Simulation summary

formula; symmetry; functional; result
AlSbTe; No. 119; r²SCANh; "cell volume 1056 Å³; number of atoms in the cell 24"
Pb3Mo2O7; No. 139; DFT-PBE; "cell volume 341.8 Å³; number of formula units Z 2"
Tl2Sn2S3; No. 15; DFT-r2SCAN; "cell volume 802.8 Å³; number of formula units Z 4"
YPt5; P6/mmm; SevenNet-0 (machine-learned potential); "cell volume 111.3 Å³; number of atoms in the cell 6"
Y2ZrN3; C2/m; PET-OMat-S (machine-learned potential); cell volume (Z = 2) 164.1 Å³
SrNb2O6; No. 162; DFT-r2SCAN; "cell volume (Z = 1) 129.6 Å³; volume per atom 14.40 Å³"
GeFBr; P21/m; rVV10; "cell volume 137.8 Å³; number of atoms in the cell 6"
Sn2Ge8S2TeSe7; No. 6; PET-OMat-S (machine-learned potential); "cell volume 494.6 Å³; number of formula units Z 1"
CuYCl4; No. 82; DFT-HSE06; cell volume (12 atoms) 376.2 Å³
Nb4CrN5; R-3m; DFT (LDA); cell volume (hexagonal axes, Z = 3) 296.4 Å³
NaTbSe2; No. 166; DFT-PBEsol; cell volume (hexagonal axes, 12 atoms) 302.0 Å³
VNi2Ge; No. 139; PET-OMat-S (machine-learned potential); cell volume (8 atoms) 97.51 Å³